DFT results

CsCl-type cobalt monosilicide
functional: PBEsol
magnetic moment per formula unit: 0.53 μB

LiNi2Al4 in R-3m
functional: PBEsol
magnetic moment per formula unit: 0.00 μB

BaTi$_{2}$O$_{4}$ in #51
functional: r²SCAN+U
magnetic moment per formula unit: 0.00 μB

Bi$_{3}$FeO$_{6}$ in #36
functional: r²SCAN
magnetic moment per formula unit: 0.00 μB

La7As8 in P-1
functional: r²SCAN+rVV10
magnetic moment per formula unit: 0.00 μB

Bi$_{6}$SnO$_{12}$ in #148
functional: r²SCAN
remark: the magnetic order is undecided
magnetic moment per formula unit: 1.87 μB

ThAu$_{2}$In in #225
functional: r²SCAN+rVV10
magnetic moment per formula unit: 0.00 μB

Co$_{3}$Ge in #225
functional: r²SCAN
magnetic moment per formula unit: 4.39 μB